First-principles data

| Compound | Space group | System | Functional | Average nearest-neighbor distance [Å] | d_avg (Mn site to first-shell neighbours) [Å] |
|---|---|---|---|---|---|
| Hg2Mn3S2Te3 | R3m | on the lattice of Hg2Zn3S2Te3 | r2SCAN meta-GGA | 2.541 | 2.576 |